DFT results

1. F interstitial at the interface between GaP and the Si(001) substrate, sheet concentration of 0.84×10¹⁴ atoms/cm²: r2SCAN meta-GGA segregation energy (from the interior of Si) -0.44 eV, segregation energy (from the interior of GaP) -0.22 eV
2. Ru_Ni substitutional defect at the interface between NiSi(100) and Si(111), sheet concentration of 1.3×10¹⁴ atoms/cm²: HSE06 hybrid DFT (remark: the contact is strongly strained; an idealized interface; the same calculation in r2SCAN failed its lab check) segregation energy (from the interior of NiSi) -0.35 eV
3. 4H-SiC(0001) covered by SiO₂, with potassium in an interstitial site at the interface, sheet concentration of 1.74×10¹⁴ atoms/cm²: r2SCAN meta-GGA (remark: a lone dopant may differ; an idealized interface; this method failed its lab check) segregation energy (from the interior of 4H-SiC) -11.89 eV
4. boron replacing silicon at the interface between CoSi(001) and Si(001), sheet concentration of 1.35×10¹⁴ atoms/cm²: HSE06 hybrid DFT (remark: the contact is strongly strained; the reference site may not be converged; an idealized interface; the same calculation in r2SCAN failed its lab check) segregation energy (from the interior of Si) -0.94 eV, segregation energy (from the interior of CoSi) -1.33 eV, partition energy (inside CoSi less inside Si) 0.40 eV